With DFT-PBEsol, we obtain for GaIn₆N₂As₅ (#160) a cell volume V (hexagonal axes, 42 atoms) of 985.0 Å³.
Calculations on C10H8N2O4S (P-1) with r²SCAN+rVV10 yield a conventional cell volume (50 atoms) of 491.5 Å³.
With DFT-HSE06, we obtain for elpasolite Cs₂NaBiF₆ (#225) a unit cell volume (Z = 4) of 792.0 Å³.
With DFT-r2SCAN, we obtain for ZrTi2Cr3Ge3 (Amm2) a conventional cell volume (18 atoms) of 284.0 Å³ and a volume per atom of 15.78 Å³.